ordered Ge₀.₇₅Sn₀.₂₅ (space group No. 115) by AM05 -> cell volume (4 atoms) 104.2 Å³, volume per atom 26.05 Å³
Sc₄ZnSnN₂ (scandium zinc tin nitride) (space group No. 187) by DFT-r2SCAN -> cell volume 130.8 Å³, number of atoms in the cell 8, volume per atom 16.35 Å³
BaLi₄As₂ (barium lithium arsenide) (space group No. 166) by PET-OMat-S (machine-learned potential) -> cell volume (hexagonal axes) 439.2 Å³, number of formula units Z 3, volume per atom 20.91 Å³
Chevrel-phase Mo₃Te₄ by DFT-r2SCAN -> cell volume (hexagonal axes, Z = 6) 1110 Å³, volume per atom 26.42 Å³
Nb₇Si (niobium silicide) (space group No. 139) by DFT-r2SCAN -> cell volume (16 atoms) 278.6 Å³
zircon-type ytterbium orthovanadate by DFT-r2SCAN -> cell volume 304.8 Å³, number of formula units Z 4, volume per atom 12.70 Å³
intermetallic CuAg (space group No. 141) by MACE-MPA-0 (machine-learned potential) -> cell volume 121.0 Å³, number of atoms in the cell 8
WIr2Co (space group Ama2) by DFT-PBEsol -> cell volume 214.5 Å³, number of formula units Z 4
HfTi₃N₂ (hafnium titanium nitride) (space group No. 74) by DFT-r2SCAN -> cell volume 314.2 Å³, number of formula units Z 4, volume per atom 13.09 Å³
La₂Rh₃C₂ (lanthanum rhodium carbide) (space group No. 65) by DFT-r2SCAN -> cell volume 511.8 Å³, number of formula units Z 4, volume per atom 18.28 Å³
Cd6 S2 Se1 Te3 (space group No. 5) by PET-MAD-S 1.6 (machine-learned potential) -> cell volume 592.5 Å³, number of atoms in the cell 24, volume per atom 24.69 Å³
intermetallic Ru₃Rh₂ (space group No. 12) by DFT-PBE -> cell volume (Z = 4) 277.3 Å³, volume per atom 13.87 Å³
intermetallic WPd₄ (space group No. 87) by SevenNet-l3i5 (machine-learned potential) -> cell volume (10 atoms) 151.8 Å³, volume per atom 15.18 Å³
F1 Fe1 O2 Sr1 (space group No. 46) by DFT-r2SCAN -> cell volume (20 atoms) 248.4 Å³, volume per atom 12.42 Å³
HfTaNbC₃ (hafnium tantalum niobium carbide) (space group No. 44) by PET-OMat-S (machine-learned potential) -> cell volume (12 atoms) 140.1 Å³
NaEuS2 (space group R-3m) by DFT-r2SCAN -> cell volume (hexagonal axes, 12 atoms) 285.8 Å³